Calculated properties

Zr₃NiPt₂ZnIn₂ (Amm2)
functional: r²SCAN
unit cell volume (18 atoms): 326.7 Å³

RbLiHgSe₂ (I4̄m2)
functional: vdW-DF3-opt2
unit cell volume (Z = 2): 265.7 Å³
volume per atom: 26.57 Å³

Hf₂CrNi₉ (P4/mmm)
functional: r²SCAN
conventional cell volume (12 atoms): 145.0 Å³

RaZnTe₂ (I4̄m2)
functional: r²SCAN
volume of the conventional unit cell (8 atoms): 275.6 Å³
volume per atom: 34.45 Å³

Ba₃Sr₃Ge₂O₂ (R3̄m)
functional: OFR2
conventional cell volume (hexagonal axes): 825.1 Å³
number of formula units Z: 3

KBaZrNbO₆ (F4̄3m)
functional: GGA-PBEsol
unit cell volume: 547.7 Å³
number of atoms in the cell: 40

Mn₂VO₅ (C2/c)
functional: r²SCAN+U
volume of the conventional unit cell: 393.9 Å³
number of atoms in the cell: 32

SrIrPdGa₂ (P4/nmm)
functional: GGA-PBEsol
cell volume V: 191.6 Å³
number of atoms in the cell: 10